Simulation summary

BaSrCa2Si2 (space group Pmn21) was studied in HSE, where its unit cell volume equals 381.6 Å³ and its number of formula units Z equals 2.
Within GGA-PBE, Sc3AlGaN5 (space group Imm2) is found to have a unit cell volume (20 atoms) of 211.4 Å³.
Within vdW-DF3-opt2, Ga(OH)2F (space group C2) is found to have a unit cell volume of 200.9 Å³ and a number of formula units Z of 4.
Y6IrO12 (yttrium iridium oxide) (space group #148) was studied in r²SCAN, where its unit cell volume (hexagonal axes, 57 atoms) equals 769.5 Å³.
Within AM05, LiBS2 (space group #160) is found to have a unit cell volume (hexagonal axes) of 180.9 Å³ and a number of formula units Z of 3.
Ca2MnCoO6 (calcium manganese cobalt oxide) (space group #123) was studied in PET-OMat-S (machine-learned potential), where its unit cell volume (10 atoms) equals 109.2 Å³ and its volume per atom equals 10.92 Å³.
intermetallic HfCuSn (space group #186) was studied in PET-OMat-S (machine-learned potential), where its unit cell volume equals 112.4 Å³ and its number of formula units Z equals 2.
NbAu3Se2STe (space group #8) was studied in HSE, where its unit cell volume (16 atoms) equals 453.7 Å³ and its volume per atom equals 28.35 Å³.
KBrF6 (space group #166) was studied in HSE, where its unit cell volume (hexagonal axes) equals 387.7 Å³ and its number of formula units Z equals 3.
Cs3KAu2AsP (space group Pm) was studied in GGA-PBEsol, where its unit cell volume equals 263.4 Å³ and its number of formula units Z equals 1.
GeO2 (space group #43) was studied in r2SCAN+rVV10, where its unit cell volume (Z = 24) equals 1100 Å³.
Zn3Ca2Se2Te3 (space group #160) was studied in GGA-PBE, where its unit cell volume (hexagonal axes, Z = 3) equals 955.9 Å³.
Within GGA-PBE, Y2Sc3N5 (yttrium scandium nitride) (space group #12) is found to have a unit cell volume of 255.0 Å³, a number of atoms in the cell of 20 and a volume per atom of 12.75 Å³.
Within HSE, RbMnCl4 (rubidium manganese chloride) (space group #148) is found to have a unit cell volume (hexagonal axes, 54 atoms) of 1612 Å³ and a volume per atom of 29.86 Å³.
Within HSE, Zn2WO4 (space group C2/c) is found to have a unit cell volume (28 atoms) of 381.5 Å³ and a volume per atom of 13.62 Å³.
RbLiPtF6 (space group P312) was studied in GGA-PBEsol, where its unit cell volume equals 149.1 Å³ and its number of atoms in the cell equals 9.
Within PET-MAD-S 1.6 (machine-learned potential), Zr4CP4 (space group #139) is found to have a unit cell volume (18 atoms) of 436.2 Å³ and a volume per atom of 24.23 Å³.
Within GGA-PBE, In2Si2O7 (space group #12) is found to have a unit cell volume (Z = 2) of 274.0 Å³.
Al2Ni (space group P-3m1) was studied in EAM (force field), where its unit cell volume equals 40.27 Å³ and its number of formula units Z equals 1.
SnSO4 (space group #14) was studied in r²SCAN, where its unit cell volume equals 363.6 Å³, its number of atoms in the cell equals 24 and its volume per atom equals 15.15 Å³.
Within HISS, intermetallic ScCu2Zn (space group #225) is found to have a unit cell volume of 237.9 Å³ and a number of atoms in the cell of 16.
Within GGA-PBE, alpha-Sn is found to have a unit cell volume of 294.8 Å³ and a number of atoms in the cell of 8.
SnMg2S3O (space group #8) was studied in HSE, where its unit cell volume equals 299.6 Å³, its number of atoms in the cell equals 14 and its volume per atom equals 21.40 Å³.
Ga2O3 (gallium oxide) (space group #160) was studied in r2SCAN+rVV10, where its unit cell volume (hexagonal axes, 15 atoms) equals 164.4 Å³.
Within r²SCAN, GePb3 (space group Pmmn) is found to have a unit cell volume of 294.3 Å³ and a number of formula units Z of 2.
Within GGA-PBEsol, NbZr2C2N (space group #71) is found to have a unit cell volume (Z = 2) of 142.1 Å³ and a volume per atom of 11.84 Å³.
Within rev-vdW-DF2, ZrB12 (zirconium boride) (space group #225) is found to have a unit cell volume (52 atoms) of 404.0 Å³.
intermetallic NbMo2Al (space group #40) was studied in GGA-PBEsol, where its unit cell volume equals 249.0 Å³, its number of formula units Z equals 4 and its volume per atom equals 15.56 Å³.
intermetallic MgPd3 (space group #59) was studied in r²SCAN, where its unit cell volume (Z = 2) equals 122.4 Å³.
Within GGA-PBEsol, V3Si2 (space group P4/mbm) is found to have a unit cell volume (10 atoms) of 128.1 Å³ and a volume per atom of 12.81 Å³.
intermetallic Al2Ta (space group #191) was studied in SevenNet-l3i5 (machine-learned potential), where its unit cell volume equals 48.32 Å³ and its number of atoms in the cell equals 3.
Within r²SCAN, intermetallic CoNi3Pd (space group #11) is found to have a unit cell volume of 116.0 Å³ and a number of atoms in the cell of 10.